| Crystal | Space group | Method | Result |
|---|---|---|---|
| BrCs4FH2 | Imma | r²SCAN+rVV10 | electron effective mass along a 0.59 m₀; electron effective mass along b 0.81 m₀; me* along c 1.7 m₀ |
| C8H14Br2N2O2 | P21/c | r²SCAN+rVV10 | electron effective mass along a 1.6 m₀; electron effective mass along b 5.0 m₀; effective mass of electrons along the ab-plane normal 26 m₀ |
| Ca3GeSe4 | Pmm2 | r²SCAN+rVV10 | me* along c 0.23 m₀; electron effective mass along a 0.36 m₀; electron effective mass along b 5.6 m₀ |
| SrBr2·H2O | Pnma | DFT (r2SCAN) | electron effective mass along b 0.31 m₀; me* along c 0.34 m₀; electron effective mass along a 0.34 m₀ |
| F6OSn4 | P2_12_12_1 | DFT (r2SCAN) | electron effective mass along a 1.4 m₀; electron effective mass along b 1.6 m₀; me* along c 5.6 m₀ |
| C6H13O3P | P2_1/m | r²SCAN+rVV10 | electron effective mass along b 0.59 m₀; electron effective mass at 5° from the c axis 0.77 m₀; electron eff. mass (5° off the (100) normal) 2.0 m₀ |
| AgGaP2Se6 | Pbca | r²SCAN+rVV10 | electron effective mass along b 0.90 m₀; me* along c 1.6 m₀; electron effective mass along a 2.3 m₀ |
| Cs3HoNd2Te6 | C2/m | r²SCAN+rVV10 | electron effective mass along b 0.42 m₀; electron effective mass along a 0.42 m₀; effective mass of electrons along the ab-plane normal 0.63 m₀ |
| Na3NpPu2Se6 | C2/m | r²SCAN+rVV10 | electron effective mass along a 9.1 m₀; electron effective mass along b 9.7 m₀ |